| formula | space group | theory | remark | result |
|---|---|---|---|---|
| CdGeAs2(110) on AgAlSe2(110), coincidence cell 3 | - | r2SCAN+rVV10 with HSE06 band edges | this method missed its lab check | VBM of CdGeAs2 relative to AgAlSe2 1.14 eV; CBM of CdGeAs2 relative to AgAlSe2 -0.72 eV |
| KInSnCl6 | P312, no. 149 | r2SCAN+rVV10 | - | ΔE(VB1–VB2) 1.43 eV |